DFT results

compound, space group, method, remark, result
CuTi16Sn3O40, P1, r2SCAN, -, cell volume 640.8 Å³; number of atoms in the cell 60; volume per atom 10.68 Å³
BAlNP, R3m, LDA, -, "unit-cell volume (hexagonal axes, 12 atoms) 134.1 Å³"
Ta3O2, P4/mmm, r2SCAN, -, unit cell volume 72.25 Å³; number of formula units Z 1; volume per atom 14.45 Å³
BaLaY3Si3O13, P63, r2SCAN, -, cell volume 554.0 Å³; number of atoms in the cell 42
CSi3, R3m, Tersoff (force field), -, "unit cell volume (hexagonal axes, 12 atoms) 173.1 Å³; volume per atom 14.43 Å³"
rock-salt potassium fluoride, -, r2SCAN, -, cell volume 150.2 Å³; number of atoms in the cell 8
silver chromium disulfide (AgCrS2), R3m, PBE, -, "conventional cell volume (hexagonal axes, Z = 3) 221.4 Å³"
CuAl3, P4/mmm, PBE+D3(BJ), -, unit cell volume (Z = 1) 57.78 Å³
Al3Sb, I4/mmm, PBEsol, -, volume of the conventional unit cell 154.8 Å³; number of formula units Z 2
TiMg, P4/mmm, PET-OMat-S (machine-learned potential), -, unit cell volume 38.52 Å³; number of atoms in the cell 2
Rb3Ti8O8N4, P2_1/m, r2SCAN, -, cell volume 563.5 Å³; number of atoms in the cell 46
HfTiZn2, P4mm, r²SCAN+SOC, -, unit cell volume 66.92 Å³; number of formula units Z 1
NaTlO2, R-3m, PBE, -, "volume of the unit cell (hexagonal axes, 12 atoms) 169.0 Å³"
Sb2SSeTe, Pm, r²SCAN+D3(BJ), -, unit-cell volume (Z = 2) 281.6 Å³
HfAg, Cmcm, r2SCAN, -, conventional cell volume 156.9 Å³; number of formula units Z 4
SrAl2Ge2, P-3m1, RPBE, -, cell volume (5 atoms) 121.9 Å³
V5WC3, P3m1, PBEsol, -, cell volume V 98.07 Å³; number of formula units Z 1; volume per atom 10.90 Å³
Li3SrPd, I4mm, r2SCAN, -, unit cell volume 235.7 Å³; number of formula units Z 2; volume per atom 23.57 Å³
Ga3N2As, P3m1, PET-OMAD-S (machine-learned potential), -, cell volume V 87.59 Å³; number of formula units Z 1
silver tetracyanoborate (AgBC4N4), P-43m, PET-OMat-S (machine-learned potential), -, cell volume V 191.6 Å³; number of formula units Z 1
PdNi7Si8, Cm, GFN1-xTB (tight binding), doubtful: it relaxed to a cell whose proportions differ from the given one's by over 8%, unit-cell volume (32 atoms) 453.5 Å³
CdI2-type hafnium disulfide, -, PBE+D3(BJ), -, unit-cell volume 64.53 Å³; number of formula units Z 1
In2Ga3AlN6, P3m1, MS1, -, cell volume 151.8 Å³; number of formula units Z 1; volume per atom 12.65 Å³
ZrCoP, Pnma, PBE, -, cell volume (Z = 4) 167.5 Å³
β′-ZnAg, -, PBE, -, volume of the conventional unit cell 32.14 Å³; number of formula units Z 1
Ti2MoSn, P4_2/mmc, r²SCAN+rVV10, -, unit cell volume (Z = 2) 136.3 Å³; volume per atom 17.04 Å³
Ru5Os4Ga3Al3Si9, P-1, r2SCAN, -, cell volume V 676.8 Å³; number of atoms in the cell 48
FeCu, P4/mmm, r2SCAN, -, cell volume 23.60 Å³; number of formula units Z 1
Ac2MgSiAs, P4/nmm, r2SCAN, -, unit-cell volume 296.7 Å³; number of formula units Z 2; volume per atom 29.67 Å³
hexagonal InGaO3, P63/mmc, SevenNet-l3i5 (machine-learned potential), -, cell volume (Z = 2) 119.9 Å³
holmium aluminate (HoAlO3), Pm-3m, r2SCAN, -, volume of the conventional unit cell (Z = 1) 49.35 Å³; volume per atom 9.870 Å³
Ti5WRu6, Immm, r2SCAN, -, cell volume 347.3 Å³; number of formula units Z 2; volume per atom 14.47 Å³